Compound	Symmetry	System	Method	Remark	Result
Ru₂Y₅Te₂	Cmce	-	r2SCAN+rVV10	-	tellurium 5p occupation number per atom 4.6; normalized first moment of the occupied Te 5p projected density of states about EF -4.06 eV
Mg₈Ca	I4/mmm	-	DFT (r2SCAN)	-	imaginary part of the interband dielectric function at 0.5 eV 152; imaginary part of the interband dielectric function at 0.75 eV 100; imaginary part of the interband dielectric function at 1 eV 48; imaginary part of the interband dielectric function at 1.25 eV 30; imaginary part of the interband dielectric function at 1.5 eV 18; imaginary part of the interband dielectric function at 2 eV 9.1
HfTiC2	R-3m	-	DFT (r2SCAN)	-	atomic volume 11.3 Å^3/atom
beta-V2O5	P21/m	N on O's site, site 2e at 0.44 0.25 0.32, in equilibrium with the phases into which the crystal would decompose	r2SCAN+rVV10 with HSE06 band edges	further charges may be stable	charge-state +3 formation energy (EF at the VB maximum) -0.06 eV; charge-state +2 formation energy (EF at the VB maximum) 0.98 eV; charge-state +1 formation energy (EF at the VB maximum) 2.81 eV; charge-state 0 formation energy (EF at the VB maximum) 4.71 eV; charge-state -1 formation energy (EF at the VB maximum) 6.18 eV
ZrNiGe	Pnma	(101) surface, ending in Ge over Zr	DFT (r2SCAN)	-	isotropic surface stress f (tensile positive) -1.1 N/m
Al₂MgLa₃	P3̄m1	-	DFT (r2SCAN)	-	width of the energy range where the principal components of Re ε differ in sign 0.00 eV; average interband ε₂ between 800 and 2500 nm 33
CuNiTe	F4̄3m	-3% (001) biaxial strain	PET-OMat-S (machine-learned potential)	-	minimum optical phonon frequency ω_min at the Γ point (imaginary modes negative) 109.3 1/cm
ordered Mg₀.₅Cd₀.₅Sb₂	F222	-	r2SCAN+rVV10	-	shear modulus 15 GPa; modulus of elasticity 39 GPa
ZrMn₂O₆	C2/m	-	r2SCAN+U	-	incompressibility 196 GPa
Pt₂Ca₃Sr₂	C2/m	-	DFT (r2SCAN)	-	L* 81; CIELAB a* -6; b* (CIELAB color) 19; CIELAB chroma C* 20
LiBr	-	(11-20) film, about 8 Å thick, with I for the outermost Br	DFT (PBEsol)	-	E_vac − E_VBM 6.79 eV
AuZn4	I4/mmm	-	DFT (PBEsol)	-	atomic volume 14.8 Å^3/atom
C8H16CoO12	P-1	-	r2SCAN+U+rVV10	-	elastic modulus c24 3.1 GPa; elastic modulus c25 5.2 GPa; elastic modulus c26 0.0 GPa; elastic modulus c34 1.4 GPa; elastic modulus c35 10.4 GPa; elastic modulus c36 2.5 GPa
YMnCrO6	P-31c	-	hybrid DFT (HSE06)	-	calculated band-gap energy 1.85 eV
In5P2As3	Cm	at 6 GPa	DFT (r2SCAN)	-	minimum optical phonon frequency ω_min at the Γ point (imaginary modes negative) 44.32 1/cm
CuNi₆Zr₂	C2/m	-	DFT (r2SCAN)	-	imaginary part of the interband dielectric function at 3 eV 17; imaginary part of the interband dielectric function at 5 eV 8.5